Computed values

- KTP-type thallium titanyl phosphate: HSE06, corrected for spin-orbit coupling theoretical bandgap energy 4.1 eV
- cubic Laves phase PrPt2 (111)/cubic Ti2C (111) junction: r²SCAN+rVV10 work of separation per unit area 3.75 J/m², shortest nearest-neighbour distance across the interface 2.65 angstrom, contact potential difference -0.639 eV
- ScMnFe2C (P4/mmm): r²SCAN Fe–C nearest-neighbor distance 1.99 angstrom, Mn–C nearest-neighbor distance 2.01 angstrom, Sc–Mn nearest-neighbor distance 2.82 angstrom
- Ta4CrMn (P4/mmm): r²SCAN magnetic moment at the Cr site 0.38 Bohr magnetons
- NaCa2PbCl8 (P2/m): r²SCAN+rVV10 E_hull 68 meV per atom, cohesive energy per atom 3.67 eV/atom, density ρ 3.00 g/cm^3, formation energy with SOC -2.054 eV/atom
- NbV2Ga4 (I4/mmm): r²SCAN bare plasma frequency ωpl 2.37 eV, √⟨v_F²⟩ 2.78 ×10⁵ m/s, ρλ 27.8 ×10⁻¹⁶ Ω m², ħω_p,min 1.72 eV, largest intraband plasma frequency 2.64 eV, resistivity × MFP along the best axis 23.0 ×10⁻¹⁶ Ω m²
- Rb2TlInCl6 (P21/c): r²SCAN+rVV10 11 component of the elastic stiffness tensor in Voigt notation 20.5 GPa, 12 component of the elastic stiffness tensor in Voigt notation 20.6 GPa, 13 component of the elastic stiffness tensor in Voigt notation 14.2 GPa, 22 component of the elastic stiffness tensor in Voigt notation 35.8 GPa, 23 component of the elastic stiffness tensor in Voigt notation 15.3 GPa, 33 component of the elastic stiffness tensor in Voigt notation 39.0 GPa
- CuGa5Te8 (C2), Se substituting for Te (site 1 of 4), 1 in 24: HSE theoretical width of the largest electronic gap close to EF 0.765 eV, theoretical HOMO-LUMO energy gap ΔEHL 0.765 eV
- Cs3Tb2YTe6 (C2/m): r²SCAN+rVV10 electron density-of-states effective mass 1.2 mₑ, Nc at room temperature 3.3e+19 per cm³, energy distance from the lowest conduction band to the next 0.28 eV, mh* 0.53 mₑ, DOS effective mass m*_DOS (holes) 1.1 mₑ, effective valence band density of states (300 K) 2.9e+19 per cm³
- Ta4NiAs (I422): r²SCAN (remark: metallic, and in good metals electrons carry most of the heat) ratio of bulk to shear moduli (K/G) 1.75, longitudinal sound velocity 5.25 km/s, shear wave velocity 2.99 km/s, average acoustic velocity 3.32 km/s, Debye temperature TD 393 K, theoretical minimum κL 0.98 W/(m K)
- hexagonal Ti (0001) contact on zinc-blende ZnTe (110): r²SCAN+rVV10 with HSE06 band edges (remark: this method failed a lab check: a barrier's change between two metals on one substrate) n-SBH 0.653 eV, p-SBH 1.38 eV
- MnO2 (manganese dioxide) (P42/m), T = 300 K: r²SCAN+U median MFP of heat-carrying phonons 93 nm, median heat-carrier speed 4.0 km/s, median τph (heat carriers) 21 ps